| compound | space group | case | method | remark | result |
|---|---|---|---|---|---|
| RbLi2YCl6 | R-3 | at the lattice parameters of RbLi2BiCl6 | SevenNet-l3i5 (machine-learned potential) | - | stiffness matrix element C44 4.47 GPa; Hill-averaged Poisson ratio 0.281; polycrystalline longitudinal elastic wave velocity v_l 3.092 km/s; polycrystalline transverse sound velocity 1.706 km/s; Debye temperature from elastic constants 180.0 K |
| C5H6N4 | P-1 | - | r2SCAN+rVV10 shifted to the HSE06 gap | - | direct absorption onset at α = 1 μm⁻¹ 4.11 eV; calculated energy difference ΔE (absorption onset minus band gap) 0.11 eV; direct absorption onset at α = 10 μm⁻¹ 4.21 eV; direct optical absorption coefficient α at λ = 589 nm 0.00 per μm; ideal solar cell efficiency for a 0.5 μm thick absorber with direct absorption only 0.0 % |
| BaCuAuP | P4/nmm | - | r2SCAN | - | electric field gradient (EFG) V_zz at barium nuclei -7.06 ×10²¹ V/m²; EFG asymmetry parameter η at the Ba site 0.00; Ba quadrupolar coupling constant C_Q (absolute value) 40.3 MHz; highest nuclear quadrupole resonance frequency of barium 20.1 MHz; electric field gradient (EFG) V_zz at copper nuclei 1.51 ×10²¹ V/m²; EFG asymmetry parameter η at the Cu site 0.00 |
| Fr2LiYbI6 | Fm-3m | - | r2SCAN+rVV10 | - | plasma frequency ω_p 0.71 eV; √⟨v_F²⟩ 1.08 ×10⁵ m/s; bulk resistivity × electron mean free path 117 ×10⁻¹⁶ Ω m²; charge-current spin polarization P_j -61 % |
| Li3AlSiO4(CO3) | P-1 | - | HSE06 | - | net magnetization 0.00 μB/atom |
| BaPbZn2F8 | I-4 | - | r2SCAN | - | formation enthalpy -2.95 eV/atom |
| C13H14AgF3N2O5S | P-1 | - | r2SCAN+rVV10 | - | per-atom electron population of the occupied N(2p) states 3.6; N 2p-band center vs. VBM (occupied states) -5.09 eV; per-atom electron population of the occupied H(1s) states 0.7; H 1s-band center vs. VBM (occupied states) -6.03 eV; per-atom electron population of the occupied S(3p) states 1.4; S 3p-band center vs. VBM (occupied states) -7.00 eV |
| B19 VPt | - | - | LAK | - | density of electronic states g(E) within roughly 0.2 eV on either side of the Fermi level 0.990 states/eV per atom; average band velocity magnitude at E_F 3.186 10⁵ m/s |
| Ga2Al2BAs5 | R3m | under biaxial strain of +1.5% in the (10-10) plane | r2SCAN50 | - | average volume per atom 20.9 Å3/atom |
| Hf2WIn | P4/mmm | - | r2SCAN | - | per-atom electron population of the occupied In(5p) states 2.4; normalized first moment of the occupied In 5p projected density of states about E_F -2.74 eV |
| Cu2CrS4 | P-42m | sheet, 1 layer | HISS | - | calculated minimum direct band gap 1.927 eV |
| NaAgCeCl6 | P-31c | - | r2SCAN+rVV10 | - | Cl 3p-band center vs. VBM (occupied states) -2.28 eV |
| Zn2CoF6 | C2/c | - | r2SCAN+U | - | average volume per atom 11.5 Å3/atom |
| Sn2Ge2S3Se5 | Pm | - | HSE06+D3 | - | calculated minimum direct band gap 1.236 eV |
| chalcopyrite AgGaTe2 | - | [100], [001] shear strain component = +2.4% | PBEsol | without LO-TO splitting | ω_max(Γ) 201 1/cm |
| CaSe2O6 | P21/c | - | r2SCAN shifted to the HSE06 gap | - | index of refraction along b at a wavelength of 589 nm 1.68; 589 nm refractive index along an indicatrix axis inclined at 15° to a 1.75; n(589 nm) at 20° from c 1.78 |